| compound | symmetry | case | theory | remark | result |
|---|---|---|---|---|---|
| KPrF4 | Pnma | (100) surface, ending in half a plane of F over 2 F and F | DFT (r2SCAN) | 4f levels left out | occupied surface-state energy referenced to the valence band top 0.39 eV; energy of the lowest unoccupied surface state below the CBM 1.11 eV; tensile surface stress τ averaged over in-plane directions 0.9 N/m |
| tungsten trioxide | R-3c, rhombohedral | (11-20) surface, a half layer of W termination above O | DFT (r2SCAN) | - | occupied surface-state energy referenced to the valence band top 0.19 eV; tensile surface stress τ averaged over in-plane directions 0.2 N/m |
| type-I clathrate Si | Pm-3n | (211) surface, ending in half a plane of Si over half a plane of Si, half a plane of Si and Si | DFT (r2SCAN) | - | occupied surface-state energy referenced to the valence band top 0.65 eV; energy of the lowest unoccupied surface state below the CBM 0.62 eV; tensile surface stress τ averaged over in-plane directions -0.4 N/m |
| zinc blende boron nitride | - | (110) surface, BN termination above BN | DFT (r2SCAN) | - | occupied surface-state energy referenced to the valence band top 0.31 eV; energy of the lowest unoccupied surface state below the CBM 1.57 eV; tensile surface stress τ averaged over in-plane directions 0.5 N/m |
| Ga2Ge2O7 | C2/m, monoclinic | (110) surface, 2 O termination above Ga | DFT (r2SCAN) | - | occupied surface-state energy referenced to the valence band top 0.59 eV; energy of the lowest unoccupied surface state below the CBM 0.11 eV; tensile surface stress τ averaged over in-plane directions 5.6 N/m |
| YTi2O5 (yttrium titanium oxide) | Pmmn, orthorhombic | (010) surface, O termination above Ti | DFT (r2SCAN) | - | occupied surface-state energy referenced to the valence band top 0.13 eV; tensile surface stress τ averaged over in-plane directions 1.8 N/m |
| SmMg2H7 (samarium magnesium hydride) | P4_12_12, tetragonal | (001) surface, H termination above a half layer of H, Mg and SmH3 | DFT (r2SCAN) | 4f levels left out | occupied surface-state energy referenced to the valence band top 0.16 eV; energy of the lowest unoccupied surface state below the CBM 0.13 eV; tensile surface stress τ averaged over in-plane directions 0.6 N/m |
| C2AS | P2_1, monoclinic | (001) surface, O termination above CaSiO | DFT (r2SCAN) | - | occupied surface-state energy referenced to the valence band top 0.73 eV; tensile surface stress τ averaged over in-plane directions -1.3 N/m |